DFT results

Within r2SCAN+D4, rhombohedral La4GeTeS2Br2 (R3m) is found to have a total magnetic moment of 0.00 μB/formula unit.